First-principles data

Ag3Cu (space group Pmmn) / DFT (PBEsol) / theoretical E_gap: 0.0 eV